DFT results

formula; space group; method; remark; result
Ca₃Pb₂Sr; Pn3̄m, #224; DFT-r2SCAN; -; net moment 0.00 μB/formula unit
Ca₃InMn₂O₈; Pmm2, #25; PBE+U; another spin order may be lower; magnetic moment 7.0 μB/formula unit
CdLiNaO₂; P3m1, #156; DFT-r2SCAN; -; total magnetic moment 0.00 μB/formula unit
TaZn; Pmna; DFT-r2SCAN; -; net magnetic moment 0.00 μB/formula unit